Computed values

| Crystal | Symmetry | System | Functional | Remark | ΔE_f [eV/atom] | measured |
|---|---|---|---|---|---|---|
| WSnO4 | Pnna, orthorhombic | - | rMS-RPBEl | doubtful: it includes the strain energy of another functional's geometry | -1.63 | WSnO4 (phase not stated): formation enthalpy = -1163 kJ/mol (298 K) |
| Ca3Au2Zn2As4 | P-3m1 | - | r²SCAN | - | -0.89 | - |
| SrMg2SbAs | P-3m1 | random alloy | r2SCAN+rVV10 | - | -1.03 | - |
| Ga2AsBi | I-42d, tetragonal | - | GGA-PBEsol | - | -0.11 | - |
| Ca3Cu6Si2 | Im-3m, cubic | - | r²SCAN | - | -0.27 | - |
| KTl5Cl6 | C2/m, monoclinic | - | r2SCAN+rVV10 | - | -1.36 | - |
| LaRuRhP2 | I-4m2 | - | GGA-PBEsol | - | -1.13 | - |
| ZrPtIn | P-62m, hexagonal | - | WC | - | -0.81 | - |